First-principles data

We ran r2SCAN with spin–orbit coupling on L12 LuAl3 (remark: The undoped crystal's own electrons and holes change the coefficient by 10 μV/K or more up to 10²¹ per cm³ at 300 K, up to 10²¹ at 600 K and up to 10²¹ at 900 K, and the second set's often at heavier doping and lower temperature too. Those values, of which some even have their sign reversed, hang on the overlap, and on giving electrons and holes the same relaxation time. r2SCAN can close a real gap. HSE06 gives these bands no gap) and found that its undoped Seebeck coefficient with scattering by density of states (300 K) is 5 μV/K, its undoped Seebeck coefficient with scattering by density of states (600 K) is 4 μV/K and its undoped Seebeck coefficient with scattering by density of states (900 K) is 3 μV/K.
When Pd3As2S8 (No. 164) is calculated with r2SCAN+rVV10, the field gradient Vzz (As) is -12.2 ×10²¹ V/m², the field gradient's asymmetry (As) is 0.00, the quadrupole coupling size (As) is 92.0 MHz and the highest NQR line (As) is 46.0 MHz.
We ran r²SCAN on Mg8Ni2Pd (No. 12) and found that its states at the Fermi level per eV per atom of its element (Ni 3d) is 0.48 and its states at the Fermi level per eV per atom of its element (Pd 4d) is 0.13.
We ran r²SCAN on FeRuRhGe (No. 216) and found that its plasma frequency is 4.14 eV, its rms Fermi velocity is 4.20 ×10⁵ m/s, its resistivity times mean free path is 17.4 ×10⁻¹⁶ Ω m² and its spin polarisation of current is 81 %.
We ran PBEsol with spin–orbit coupling on Ba2PtCu (No. 160) and found that its resistivity rise at 300 K is 0.34 % per K, its resistivity at 77 K is 9.4 μΩ cm, its resistivity of 8nm wire along best of three axes at 300 K is 52 μΩ cm, its current weighted mean free path at 300 K is 5.1 nm, its Drude lifetime at 300 K is 12 fs and its electronic thermal conductivity by Wiedemann Franz at 300 K is 17 W/(m K).
When SrSc7In7TiF48 (P1) is calculated with r2SCAN0, the volume is 15.8 Å³ per atom.
We ran r2SCAN+rVV10 shifted to the HSE06 gap on CsYMgSe3 (Cmcm) and found that its onset of direct absorption at 1 per μm is 3.41 eV, its computed onset above band gap is 0.10 eV, its onset of direct absorption at 10 per μm is 3.87 eV, its direct absorption at 589 nm is 0.00 per μm and its efficiency of an ideal solar cell 0.5 μm thick by direct absorption is 1.6 %.
We ran r2SCAN+D3(BJ) on C14H4Se12 (No. 2) and found that its mean electron effective mass is 2.28 electron masses.
When substitutional Al on the Mg site in Sr2MgSb2 (No. 36) is calculated with r2SCAN+rVV10 with HSE06 band edges, the transition level above valence band (+1/0) is 1.34 eV and the transition level below conduction band (+1/0) is 0.02 eV.
When BeB2O4 (I-42d) is calculated with HSE06 (on a learned potential's structures, which DFT didn't relax again where its forces were small, with any size correction from that potential's own relaxations, and in HSE06's lattice) (remark: here with no correction for the supercell's size), the migration barrier for interstitial Cu along the easiest path, by HSE06 is 0.96 eV.
When TiAg2Zn (No. 139) is calculated with r2SCAN-L, the formation energy is 0.06 eV per atom.
When RbMnICl6 (Cm) is calculated with r2SCAN+U+rVV10, the nearest neighbours (Mn–Cl) is 2.26 Å, the nearest neighbours (I–Cl) is 2.54 Å and the nearest neighbours (Rb–Cl) is 3.36 Å.
We ran r²SCAN on GdRuGa3 (No. 221) and found that its reflectance (450 nm) is 50 %, its reflectance (550 nm) is 54 %, its reflectance (633 nm) is 52 % and its reflectance (650 nm) is 53 %.
When NiRh3Ge4 (No. 6) is calculated with r²SCAN, the unscreened plasma energy of free electrons is 3.39 eV, the least unscreened plasma energy over polarisations is 1.69 eV, the lowest plasmon is 19.79 eV, the sunlight absorbed by an opaque piece is 49 %, the daylight through a 10 nm film is 22 % and the width of hyperbolic range is 0.03 eV.
When ordered SrCd0.5Zn0.5OS (No. 156) is calculated with HSE, the elastic constant C13 is 44.18 GPa, the elastic constant C33 is 91.44 GPa, the elastic constant C44 is 30.22 GPa, the Poisson's ratio (Hill average) is 0.300, the longitudinal speed of sound in a polycrystal is 4.787 km/s and the transverse speed of sound in a polycrystal is 2.558 km/s.
When Sb4S3 (No. 62) is calculated with HSE06+D3 (remark: with a line 95% as strong at 280 cm⁻¹), the frequency of the strongest infrared line in HSE06 is 336 cm⁻¹.
We ran r²SCAN on La4CoPt (C2/c) and found that its resistivity times mean free path along worst axis is 42.0 ×10⁻¹⁶ Ω m².
When FrGdSe2 (No. 166) is calculated with r2SCAN+rVV10, the electron density of states mass is 0.96 m_e, the effective density of conduction states at 300 K is 2.3e+19 per cm³, the distance to the next conduction band of its spin is 0.28 eV, the hole mass is 0.93 m_e, the hole density of states mass is 1.8 m_e and the effective density of valence states at 300 K is 6e+19 per cm³.
We ran r²SCAN on Fe2N (No. 2) and found that its elastic constant (C45) is -2.0 GPa, its elastic constant (C46) is 6.2 GPa and its elastic constant (C56) is 10.8 GPa.
We ran rev-vdW-DF2 on V3S2Te4 (No. 156) (no spin) and found that its volume is 22.3 Å³ per atom.
We ran r²SCAN on Ce2NpN4 (No. 55) and found that its sizes of spin moments (with spin-orbit coupling, Ce) is 0.62 μB, its sizes of spin moments (with spin-orbit coupling, Np) is 1.40 μB and its net spin moment (with spin-orbit coupling) is 2.85 μB per formula unit.
When CsKReF6 (No. 163) is calculated with r²SCAN, the computed band gap is 2.75 eV.
When ordered LaOBr0.5I0.5 (No. 99) is calculated with rev-vdW-DF2, the formation energy is -3.19 eV per atom.
We ran r²SCAN on Nb8Mn (No. 139) and found that its lowest optical phonon at the zone centre (negative if imaginary) is 98.02 cm⁻¹.